First-principles data

1. orthorhombic molybdenum hemicarbide: DFT-r2SCAN α_V/3 at room temperature 5.2 ppm/K, linear thermal expansivity α averaged over the range 300–1000 K 6.1 ppm/K, coefficient of thermal expansion at room temperature in the full quasiharmonic approximation 5.3 ppm/K, thermal expansivity due to electrons 0.1 ppm/K, Grüneisen parameter γ at room temperature 1.76, isochoric temperature derivative of pressure at room temperature 4.7 MPa/K [measured: linear thermal expansion coefficient = 8 10⁻⁶/K (orthorhombic)]
2. CdIn2Se4 (cadmium indium selenide) (I-42m, #121): DFT-r2SCAN dimensionless Fröhlich hole–LO-phonon coupling strength 0.98, Fröhlich coupling constant α_e 0.46
3. Ca2 Ru1 Si2 (C2/m, #12), Ru-99 Moessbauer spectrometry: DFT-r2SCAN Ru isomer shift δ (vs. Ru metal) -0.28 mm/s, electric quadrupole interaction parameter eQV_zz for ruthenium -0.25 mm/s, EFG V_zz (Ru) -3.19 ×10²¹ V/m², η_Q(Ru) 0.13
4. BaZrO3 (barium zirconium oxide) (I4/mcm, #140), Sr_Ba center, 1/8 substitution: DFT-r2SCAN unit cell dimension a 5.923 Å, cell length c 8.413 Å, mean dopant-site bond length (CN = 12) 2.938 Å, relative change in mean atomic volume -0.745 %
5. Au4 Ba3 Mg2 Zn2 (P-3m1, #164): DFT-r2SCAN bare Drude plasma energy 3.73 eV, minimum unscreened ħω_p over polarizations 3.20 eV, lowest volume plasmon energy E_p 7.88 eV, negative of the ratio of the real to the imaginary part of the permittivity at 633 nm 0.69, absorptance averaged over the solar spectrum in the opaque limit 34 %, light transmittance τ_v of a 10 nm layer 32 %
6. Ni (111)/PbO (001) interface: r2SCAN+rVV10 (remark: this method failed a lab check: a work of adhesion's change between two substrates) interface separation energy 0.97 J m-2, metal–substrate work of adhesion W_a (not exceeding 2σ_metal) 0.97 J m-2, equilibrium wetting angle θ_eq 127 °
7. Al1 Ni2 Si1 (Fm-3m, #225), keeping the Ru2AlSi lattice: DFT-r2SCAN lowest ω_opt(Γ) (< 0 if imaginary) 84.82 cm^-1
8. Gd1 O4 Sr2 (100) (Pbam, #55), film thickness 9.2 Å: DFT-r2SCAN specific surface energy 1.31 J m-2